Simulation summary

At the r2SCAN level, ZrRu2Si (Cmcm) shows an enthalpy of formation of -0.73 eV atom⁻¹. According to SG4, BiInRh (F-43m) (remark: doubtful: it includes the strain energy of another functional's geometry) has an enthalpy of formation of -0.21 eV atom⁻¹. At the MACE-MPA-0 (machine-learned potential) level, Hf2SnS2Se4 (P3m1) (remark: doubtful: it includes the strain energy of another functional's geometry) shows an enthalpy of formation of -1.04 eV atom⁻¹. According to r2SCAN, In2ZrCl6 (P-31m) (remark: doubtful: it includes the strain energy of another functional's geometry) has an enthalpy of formation of -1.59 eV atom⁻¹.